DFT results

## monoclinic ClCoI (space group Cc)
DFT-r2SCAN results
volume of the unit cell: 396.1 Å³
number of formula units Z: 4

## CdHgSe2 (space group R3m)
PET-OMAD-S (machine-learned potential) results
volume of the unit cell (hexagonal axes): 341.6 Å³
number of atoms in the cell: 12
volume per atom: 28.46 Å³